{"formula": "rhombohedral Au-Ag-Sn compound Au3Ag2Sn", "sg": "R32, rhombohedral", "xc": "DFT-PBEsol", "average DOS within approximately ±0.2 eV of the Fermi level [states/eV per atom]": 0.235, "Drude plasma energy ħω_p averaged over directions [eV]": 5.293, "ωp (basal plane) [eV]": 5.444, "Drude ħω_p (c-axis component) [eV]": 4.978, "mean ρ0 × λ over crystal directions [10⁻¹⁶ Ω m²]": 16.45, "ab-plane ρ × λ [10⁻¹⁶ Ω m²]": 14.84}
{"formula": "Sc3Si5 on top of AlAs(110)", "xc": "r²SCAN with HSE06 band edges", "remark": "this method failed a lab check: a barrier's change between two contacts on one III–V crystal; this method failed a lab check: a barrier's change between two nitrides or other such compounds on Si or Ge", "n-type SBH [eV]": 0.587, "p-type SBH [eV]": 1.41}
{"formula": "gray antimony (Sb)", "xc": "vdW-DF2", "polycrystalline shear modulus G [GPa]": 11.1, "tensile modulus (isotropic) [GPa]": 28.2, "isotropic Poisson ratio ν": 0.269, "C11 [GPa]": 59.4, "C12 [GPa]": 19.6, "C13 [GPa]": 14.8, "measured": "shear modulus = 19.8 GPa, Young's modulus = 77.9 GPa (298 K), Poisson's ratio = 0.25 (α-As type), C11 = 99.4 GPa (single crystal, 298 K), C12 = 34.5 GPa (single crystal, 295 K), C13 = 26.1 GPa (trigonal, single crystal, 293 K)"}
{"formula": "monoclinic thallium lead bromide Tl2Pb3Br8", "sg": "C2/m, monoclinic", "xc": "r²SCAN+rVV10", "Tl 6s orbital occupancy per atom": 2.0, "occupied Tl 6s band center relative to the valence band maximum [eV]": -3.58, "Tl 6p orbital occupancy per atom": 0.8, "Pb 6s orbital occupancy per atom": 2.0, "occupied Pb 6s band center relative to the valence band maximum [eV]": -6.57, "Pb 6p orbital occupancy per atom": 1.4}
{"formula": "orthorhombic La-Y-Ga compound LaYGa2", "sg": "Amm2, orthorhombic", "xc": "DFT-r2SCAN", "ε2^inter(0.5 eV)": 31, "ε2^inter(0.75 eV)": 27, "ε2^inter(1 eV)": 32, "ε2^inter(1.25 eV)": 22, "ε2^inter(1.5 eV)": 18, "ε2^inter(2 eV)": 19}
{"formula": "tetragonal Y-Ru compound Y3Ru2", "sg": "I4/mmm, tetragonal", "xc": "r²SCAN+rVV10", "σ_abs/V for a small spherical nanoparticle in water at λ = 400–700 nm [μm²/μm³]": 18, "σ_abs/V for a small spherical nanoparticle in water at λ = 700–1350 nm [μm²/μm³]": 6.0}
{"formula": "monoclinic Ca(SCN)2", "sg": "C2/c, monoclinic", "case": "S vacancy, μi fixed by the host's decomposition phases", "xc": "r²SCAN with HSE06 band edges", "remark": "further charges may be stable", "ΔEf(q = 0) with the Fermi energy at the VBM [eV]": 1.49}
{"formula": "orthorhombic Mg-Ga compound Mg5Ga2", "sg": "Ibam, orthorhombic", "case": "(010) facet, top layer a half layer of Mg, then Mg and Ga", "xc": "DFT-r2SCAN", "work function φ [eV]": 3.66}
{"formula": "monoclinic thallium cerium promethium sulfide Tl3CePm2S6", "sg": "C2/m, monoclinic", "xc": "r²SCAN+rVV10 shifted to the HSE06 gap", "remark": "4f levels left out", "calculated absorption threshold measured from the band-gap energy [eV]": 0.46, "direct absorption onset at α = 10 μm⁻¹ [eV]": 4.99, "589 nm absorption coefficient due to k-conserving transitions [per μm]": 0.00, "photovoltaic efficiency limit of a 0.5 μm film from direct optical transitions [%]": 3.7}
{"formula": "orthorhombic V-Ru-Ir compound VRu2Ir", "sg": "Amm2, orthorhombic", "xc": "DFT-HSE06", "calculated band gap Eg [eV]": 0.00}
{"formula": "melt-quenched amorphous Fe67B22C6Ta5", "xc": "DFT-r2SCAN", "remark": "a learned potential made the glass; this method failed its lab check", "κph at 300 K [W/(m K)]": 0.77}
{"formula": "trigonal bismuth aluminum iridium oxide BiAlIrO6", "sg": "P-31c, trigonal", "xc": "DFT-r2SCAN", "centroid of the phonon DOS [cm-1]": 373, "Debye temperature from the mean phonon frequency [K]": 715, "largest phonon band gap [cm-1]": 30, "vibrational energy at 0 K [meV atom⁻¹]": 69.3, "mass-specific isochoric heat capacity at 298 K [J/(g K)]": 0.319}
{"formula": "trigonal lutetium indium gallium nitride LuInGa2N4", "sg": "P3m1, trigonal", "xc": "DFT-r2SCAN", "me* [m₀]": 0.16}
{"formula": "orthorhombic lanthanum chromium boride LaCr2B6", "sg": "Immm, orthorhombic", "xc": "DFT-r2SCAN", "modulus of elasticity in shear [GPa]": 188, "Young modulus [GPa]": 426, "Poisson's ratio σ": 0.13, "D_calc [g/cm³]": 5.85, "incompressibility K [GPa]": 192, "universal elastic anisotropy (AU)": 0.17}
{"formula": "alpha-Al2O3", "case": "Ru in an interstitial position", "xc": "r²SCAN with HSE06 band edges", "remark": "further charges may be stable", "no. of unpaired electrons for defect charge +4": 2, "no. of unpaired electrons for defect charge +3": 1, "no. of unpaired electrons for defect charge +2": 0.00, "no. of unpaired electrons for defect charge +1": 1, "no. of unpaired electrons for defect charge 0": 0.00, "no. of unpaired electrons for defect charge -2": 0.00}
{"formula": "MgAgAs-type ErNiSb", "xc": "DFT-r2SCAN", "remark": "signs depend on the cell's orientation", "SHG coefficient d14 [pm/V]": -202}
{"formula": "tetragonal magnesium iron aluminum oxide MgFeAlO4", "sg": "P4_122, tetragonal", "xc": "r²SCAN+U", "Fe 3d orbital occupancy per atom": 5.6, "occupied Fe 3d band center relative to the valence band maximum [eV]": -5.70, "Al 3p orbital occupancy per atom": 0.7, "occupied Al 3p band center relative to the valence band maximum [eV]": -3.85, "O 2p orbital occupancy per atom": 5.3, "occupied O 2p band center relative to the valence band maximum [eV]": -2.75}
{"formula": "NaIn", "sg": "Fd-3m", "xc": "DFT-r2SCAN", "intrinsic resistivity at 300 K [uOhm cm]": 28.0}
{"formula": "orthorhombic Zr-Rh compound Zr5Rh", "sg": "Cmmm, orthorhombic", "xc": "DFT-r2SCAN", "Zr–Rh nearest-neighbor distance [Å]": 2.74, "NN Zr–Zr separation [Å]": 3.06}
{"formula": "orthorhombic ScMoO4F", "sg": "Pnma, orthorhombic", "xc": "DFT-HSE06", "magnetic moment per atom [Bohr magnetons per atom]": 0.00}
{"formula": "tetragonal Co-Pt-Ni-Al compound CoPtNi2Al4", "sg": "P4mm, tetragonal", "case": "(110) facet, 10.2 Å slab", "xc": "DFT (LDA)", "work function φ [eV]": 4.91}
{"formula": "tetragonal rubidium lithium nickel fluoride Rb2LiNiF6", "sg": "I4/mmm, tetragonal", "xc": "r²SCAN+U", "in-plane (ab) electron effective mass [m₀]": 7.0}
{"formula": "monoclinic Sn5As4Se", "sg": "C2/m, monoclinic", "case": "recoil-free γ-ray resonance absorption by tin-119", "xc": "DFT-r2SCAN", "average isomer shift relative to CaSnO3 or SnO2 [mm/s]": 2.73}
{"formula": "tetragonal zirconium copper arsenide Zr2CuAs4", "sg": "P-4m2, tetragonal", "case": "under biaxial strain of +1.5% in the (001) plane, other dimensions fixed", "xc": "DFT-PBEsol", "softest optical mode frequency at q = 0 (negative if unstable) [cm-1]": 83.46}